crystal & space group & case & method & remark & result \\
\hline
orthorhombic NaClO4 & Cmcm & holes & r2SCAN + SOC & The holes are so heavy that they may hop rather than move in bands, which the calculation assumes & thermoelectric power at 900 K and a carrier density of 1e+18 cm⁻³ 901 μV K⁻¹; thermoelectric power at 900 K and a carrier density of 1e+19 cm⁻³ 703 μV K⁻¹; thermoelectric power at 900 K and a carrier density of 1e+20 cm⁻³ 504 μV K⁻¹; thermoelectric power at 900 K and a carrier density of 1e+21 cm⁻³ 306 μV K⁻¹ \\
Na$_{2}$MgPb & P6$_{3}$/mmc & holes & HSE06 + SOC & - & thermoelectric power at 900 K and a carrier density of 1e+18 cm⁻³ -24 μV K⁻¹; thermoelectric power at 900 K and a carrier density of 1e+19 cm⁻³ -21 μV K⁻¹; thermoelectric power at 900 K and a carrier density of 1e+21 cm⁻³ 55 μV K⁻¹ \\
Sr$_{2}$BiSbO$_{6}$ & C2/m & holes & r2SCAN + SOC & - & thermoelectric power at 900 K and a carrier density of 1e+18 cm⁻³ 731 μV K⁻¹; thermoelectric power at 900 K and a carrier density of 1e+19 cm⁻³ 533 μV K⁻¹; thermoelectric power at 900 K and a carrier density of 1e+20 cm⁻³ 335 μV K⁻¹; thermoelectric power at 900 K and a carrier density of 1e+21 cm⁻³ 142 μV K⁻¹ \\
LaSe2 & P4/nmm & holes & r2SCAN + SOC & The undoped crystal's own electrons and holes change the coefficient by 10 μV/K or more up to 10²⁰ per cm³ at 300 K, up to 10²¹ at 600 K and up to 10²¹ at 900 K, and the second set's often at heavier doping and lower temperature too. Those values hang on the overlap, and on giving electrons and holes the same relaxation time. r2SCAN can close a real gap & thermoelectric power at 900 K and a carrier density of 1e+20 cm⁻³ 2 μV K⁻¹ \\
LaAgO$_{2}$ & R-3m & holes & HSE06 + SOC & - & thermoelectric power at 900 K and a carrier density of 1e+18 cm⁻³ 866 μV K⁻¹; thermoelectric power at 900 K and a carrier density of 1e+19 cm⁻³ 668 μV K⁻¹; thermoelectric power at 900 K and a carrier density of 1e+20 cm⁻³ 469 μV K⁻¹; thermoelectric power at 900 K and a carrier density of 1e+21 cm⁻³ 271 μV K⁻¹ \\
MgCdTeSe & R3m & n-type carriers & HSE06 + SOC & - & thermoelectric power at 900 K and a carrier density of 1e+18 cm⁻³ -410 μV K⁻¹; thermoelectric power at 900 K and a carrier density of 1e+19 cm⁻³ -220 μV K⁻¹; thermoelectric power at 900 K and a carrier density of 1e+20 cm⁻³ -80 μV K⁻¹ \\
HoAsO$_{4}$ (holmium arsenate) & I4$_{1}$/amd & holes & HSE06 & - & thermoelectric power at 900 K and a carrier density of 1e+18 cm⁻³ 874 μV K⁻¹; thermoelectric power at 900 K and a carrier density of 1e+19 cm⁻³ 676 μV K⁻¹; thermoelectric power at 900 K and a carrier density of 1e+20 cm⁻³ 477 μV K⁻¹; thermoelectric power at 900 K and a carrier density of 1e+21 cm⁻³ 279 μV K⁻¹ \\
AgSCN & C2/c & holes & HSE06 + SOC & - & thermoelectric power at 900 K and a carrier density of 1e+18 cm⁻³ 702 μV K⁻¹; thermoelectric power at 900 K and a carrier density of 1e+19 cm⁻³ 504 μV K⁻¹; thermoelectric power at 900 K and a carrier density of 1e+20 cm⁻³ 308 μV K⁻¹; thermoelectric power at 900 K and a carrier density of 1e+21 cm⁻³ 127 μV K⁻¹ \\
HfZrSeS$_{5}$ & Pm & n-type carriers & r2SCAN + SOC & The undoped crystal's own electrons and holes change the coefficient by 10 μV/K or more up to 10¹⁸ per cm³ at 900 K, and the second set's often at heavier doping and lower temperature too. Those values hang on the gap, and on giving electrons and holes the same relaxation time. r2SCAN usually makes a gap too narrow. HSE06 gives these bands a gap of 1.76 eV & thermoelectric power at 900 K and a carrier density of 1e+18 cm⁻³ -696 μV K⁻¹; thermoelectric power at 900 K and a carrier density of 1e+19 cm⁻³ -508 μV K⁻¹; thermoelectric power at 900 K and a carrier density of 1e+20 cm⁻³ -311 μV K⁻¹; thermoelectric power at 900 K and a carrier density of 1e+21 cm⁻³ -126 μV K⁻¹ \\
double perovskite Ba$_{2}$CaTeO$_{6}$ & - & n-type carriers & HSE06 + SOC & - & thermoelectric power at 900 K and a carrier density of 1e+18 cm⁻³ -536 μV K⁻¹; thermoelectric power at 900 K and a carrier density of 1e+19 cm⁻³ -340 μV K⁻¹; thermoelectric power at 900 K and a carrier density of 1e+20 cm⁻³ -159 μV K⁻¹ \\
Mg3MoO6 & R-3 & holes & r2SCAN + SOC & The holes are so heavy that they may hop rather than move in bands, which the calculation assumes & thermoelectric power at 900 K and a carrier density of 1e+18 cm⁻³ 848 μV K⁻¹; thermoelectric power at 900 K and a carrier density of 1e+19 cm⁻³ 649 μV K⁻¹; thermoelectric power at 900 K and a carrier density of 1e+20 cm⁻³ 451 μV K⁻¹; thermoelectric power at 900 K and a carrier density of 1e+21 cm⁻³ 252 μV K⁻¹ \\
CdZnTe$_{2}$ & P3m1 & n-type carriers & r2SCAN + SOC & - & thermoelectric power at 900 K and a carrier density of 1e+18 cm⁻³ -366 μV K⁻¹; thermoelectric power at 900 K and a carrier density of 1e+19 cm⁻³ -184 μV K⁻¹; thermoelectric power at 900 K and a carrier density of 1e+20 cm⁻³ -78 μV K⁻¹ \\
SrPdP2O7 & Imma & holes & HSE06 + SOC & - & thermoelectric power at 900 K and a carrier density of 1e+18 cm⁻³ 713 μV K⁻¹; thermoelectric power at 900 K and a carrier density of 1e+19 cm⁻³ 514 μV K⁻¹; thermoelectric power at 900 K and a carrier density of 1e+20 cm⁻³ 315 μV K⁻¹; thermoelectric power at 900 K and a carrier density of 1e+21 cm⁻³ 102 μV K⁻¹ \\
InBr3 & C2/m & electrons & r2SCAN + SOC & - & thermoelectric power at 900 K and a carrier density of 1e+18 cm⁻³ -695 μV K⁻¹; thermoelectric power at 900 K and a carrier density of 1e+19 cm⁻³ -497 μV K⁻¹; thermoelectric power at 900 K and a carrier density of 1e+20 cm⁻³ -304 μV K⁻¹; thermoelectric power at 900 K and a carrier density of 1e+21 cm⁻³ -128 μV K⁻¹ \\
K3HoV2O8 & P-3m1 & electrons & HSE06 & - & thermoelectric power at 900 K and a carrier density of 1e+18 cm⁻³ -762 μV K⁻¹; thermoelectric power at 900 K and a carrier density of 1e+19 cm⁻³ -564 μV K⁻¹; thermoelectric power at 900 K and a carrier density of 1e+20 cm⁻³ -367 μV K⁻¹; thermoelectric power at 900 K and a carrier density of 1e+21 cm⁻³ -178 μV K⁻¹ \\
Ba$_{4}$SnF$_{10}$ & I4/m & n-type carriers & HSE06 + SOC & - & thermoelectric power at 900 K and a carrier density of 1e+18 cm⁻³ -738 μV K⁻¹; thermoelectric power at 900 K and a carrier density of 1e+19 cm⁻³ -539 μV K⁻¹; thermoelectric power at 900 K and a carrier density of 1e+20 cm⁻³ -341 μV K⁻¹; thermoelectric power at 900 K and a carrier density of 1e+21 cm⁻³ -142 μV K⁻¹ \\
Al$_{2}$SeO$_{6}$ & Pnnm & n-type carriers & HSE06 + SOC & - & thermoelectric power at 900 K and a carrier density of 1e+18 cm⁻³ -670 μV K⁻¹; thermoelectric power at 900 K and a carrier density of 1e+19 cm⁻³ -473 μV K⁻¹; thermoelectric power at 900 K and a carrier density of 1e+20 cm⁻³ -288 μV K⁻¹; thermoelectric power at 900 K and a carrier density of 1e+21 cm⁻³ -151 μV K⁻¹ \\
Hg$_{2}$GeO$_{4}$ & Fddd & n-type carriers & r2SCAN + SOC & - & thermoelectric power at 900 K and a carrier density of 1e+18 cm⁻³ -540 μV K⁻¹; thermoelectric power at 900 K and a carrier density of 1e+19 cm⁻³ -343 μV K⁻¹; thermoelectric power at 900 K and a carrier density of 1e+20 cm⁻³ -160 μV K⁻¹ \\
Zn4SeS3 & P-43m & electrons & r2SCAN + SOC & - & thermoelectric power at 900 K and a carrier density of 1e+18 cm⁻³ -426 μV K⁻¹; thermoelectric power at 900 K and a carrier density of 1e+19 cm⁻³ -234 μV K⁻¹; thermoelectric power at 900 K and a carrier density of 1e+20 cm⁻³ -86 μV K⁻¹ \\
SrCaS2 & R-3m & electrons & r2SCAN + SOC & - & thermoelectric power at 900 K and a carrier density of 1e+18 cm⁻³ -642 μV K⁻¹; thermoelectric power at 900 K and a carrier density of 1e+19 cm⁻³ -445 μV K⁻¹; thermoelectric power at 900 K and a carrier density of 1e+20 cm⁻³ -251 μV K⁻¹; thermoelectric power at 900 K and a carrier density of 1e+21 cm⁻³ -92 μV K⁻¹ \\
HfTi2Ni2Pd2As4 & Pm & holes & HSE06 + SOC & - & thermoelectric power at 900 K and a carrier density of 1e+18 cm⁻³ -2 μV K⁻¹; thermoelectric power at 900 K and a carrier density of 1e+19 cm⁻³ -1 μV K⁻¹; thermoelectric power at 900 K and a carrier density of 1e+20 cm⁻³ 8 μV K⁻¹; thermoelectric power at 900 K and a carrier density of 1e+21 cm⁻³ 52 μV K⁻¹ \\
CdSe (cadmium selenide) & P6$_{3}$mc & n-type carriers & r2SCAN + SOC & - & thermoelectric power at 900 K and a carrier density of 1e+18 cm⁻³ -353 μV K⁻¹; thermoelectric power at 900 K and a carrier density of 1e+19 cm⁻³ -173 μV K⁻¹ \\
Y$_{2}$AgCuO$_{4}$ & P-6m2 & holes & HSE06 + SOC & - & thermoelectric power at 900 K and a carrier density of 1e+18 cm⁻³ 801 μV K⁻¹; thermoelectric power at 900 K and a carrier density of 1e+19 cm⁻³ 603 μV K⁻¹; thermoelectric power at 900 K and a carrier density of 1e+20 cm⁻³ 404 μV K⁻¹; thermoelectric power at 900 K and a carrier density of 1e+21 cm⁻³ 207 μV K⁻¹ \\
MgZnTe$_{2}$ & Pmn2$_{1}$ & holes & r2SCAN + SOC & - & thermoelectric power at 900 K and a carrier density of 1e+18 cm⁻³ 652 μV K⁻¹; thermoelectric power at 900 K and a carrier density of 1e+19 cm⁻³ 454 μV K⁻¹; thermoelectric power at 900 K and a carrier density of 1e+20 cm⁻³ 261 μV K⁻¹; thermoelectric power at 900 K and a carrier density of 1e+21 cm⁻³ 103 μV K⁻¹ \\
Nb$_{2}$O$_{3}$ (niobium(III) oxide) & R-3 & n-type carriers & HSE06 + SOC & The electrons are so heavy that they may hop rather than move in bands, which the calculation assumes & thermoelectric power at 900 K and a carrier density of 1e+18 cm⁻³ 226 μV K⁻¹; thermoelectric power at 900 K and a carrier density of 1e+19 cm⁻³ 211 μV K⁻¹; thermoelectric power at 900 K and a carrier density of 1e+20 cm⁻³ -64 μV K⁻¹; thermoelectric power at 900 K and a carrier density of 1e+21 cm⁻³ -258 μV K⁻¹ \\
LaP5 & P21/m & electrons & r2SCAN + SOC & The undoped crystal's own electrons and holes change the coefficient by 10 μV/K or more up to 10¹⁸ per cm³ at 300 K, up to 10¹⁹ at 600 K and up to 10²⁰ at 900 K, and the second set's often at heavier doping and lower temperature too. Those values hang on the gap, and on giving electrons and holes the same relaxation time. r2SCAN usually makes a gap too narrow. HSE06 gives these bands a gap of 0.61 eV & thermoelectric power at 900 K and a carrier density of 1e+18 cm⁻³ -48 μV K⁻¹; thermoelectric power at 900 K and a carrier density of 1e+19 cm⁻³ -95 μV K⁻¹; thermoelectric power at 900 K and a carrier density of 1e+20 cm⁻³ -230 μV K⁻¹; thermoelectric power at 900 K and a carrier density of 1e+21 cm⁻³ -90 μV K⁻¹ \\
KSbO$_{2}$ & C2/c & holes & HSE06 + SOC & - & thermoelectric power at 900 K and a carrier density of 1e+18 cm⁻³ 790 μV K⁻¹; thermoelectric power at 900 K and a carrier density of 1e+19 cm⁻³ 591 μV K⁻¹; thermoelectric power at 900 K and a carrier density of 1e+20 cm⁻³ 393 μV K⁻¹; thermoelectric power at 900 K and a carrier density of 1e+21 cm⁻³ 196 μV K⁻¹ \\
cubic perovskite potassium magnesium fluoride & - & n-type carriers & r2SCAN + SOC & - & thermoelectric power at 900 K and a carrier density of 1e+18 cm⁻³ -552 μV K⁻¹; thermoelectric power at 900 K and a carrier density of 1e+19 cm⁻³ -355 μV K⁻¹; thermoelectric power at 900 K and a carrier density of 1e+20 cm⁻³ -170 μV K⁻¹ \\
KInTe$_{2}$ & I4/mcm & holes & HSE06 + SOC & - & thermoelectric power at 900 K and a carrier density of 1e+18 cm⁻³ 706 μV K⁻¹; thermoelectric power at 900 K and a carrier density of 1e+19 cm⁻³ 508 μV K⁻¹; thermoelectric power at 900 K and a carrier density of 1e+20 cm⁻³ 311 μV K⁻¹; thermoelectric power at 900 K and a carrier density of 1e+21 cm⁻³ 124 μV K⁻¹ \\
Ba$_{5}$Hf$_{4}$S$_{13}$ & I4/mmm & holes & r2SCAN + SOC & The undoped crystal's own electrons and holes change the coefficient by 10 μV/K or more up to 10¹⁹ per cm³ at 900 K, and the second set's often at heavier doping and lower temperature too. Those values hang on the gap, and on giving electrons and holes the same relaxation time. r2SCAN usually makes a gap too narrow. HSE06 gives these bands a gap of 1.37 eV & thermoelectric power at 900 K and a carrier density of 1e+19 cm⁻³ 535 μV K⁻¹; thermoelectric power at 900 K and a carrier density of 1e+20 cm⁻³ 360 μV K⁻¹; thermoelectric power at 900 K and a carrier density of 1e+21 cm⁻³ 160 μV K⁻¹ \\
YMgGa & P-62m & holes & r2SCAN + SOC & The undoped crystal's own electrons and holes change the coefficient by 10 μV/K or more up to 10²⁰ per cm³ at 300 K, up to 10²¹ at 600 K and up to 10²¹ at 900 K, and the second set's often at heavier doping and lower temperature too. Those values, of which some even have their sign reversed, hang on the overlap, and on giving electrons and holes the same relaxation time. r2SCAN can close a real gap. HSE06 gives these bands no gap & thermoelectric power at 900 K and a carrier density of 1e+18 cm⁻³ -29 μV K⁻¹; thermoelectric power at 900 K and a carrier density of 1e+19 cm⁻³ -29 μV K⁻¹; thermoelectric power at 900 K and a carrier density of 1e+20 cm⁻³ -22 μV K⁻¹; thermoelectric power at 900 K and a carrier density of 1e+21 cm⁻³ 48 μV K⁻¹ \\
Na$_{2}$Sb$_{2}$(C$_{2}$O$_{4}$)F$_{6}$ & C2/c & holes & r2SCAN + SOC & - & thermoelectric power at 900 K and a carrier density of 1e+18 cm⁻³ 782 μV K⁻¹; thermoelectric power at 900 K and a carrier density of 1e+19 cm⁻³ 584 μV K⁻¹; thermoelectric power at 900 K and a carrier density of 1e+20 cm⁻³ 386 μV K⁻¹; thermoelectric power at 900 K and a carrier density of 1e+21 cm⁻³ 191 μV K⁻¹ \\